HSE06 hybrid DFT predicts that HfTiW2Si2 [Amm2] has a unit cell volume of 188.1 Å³ and a number of formula units Z of 2.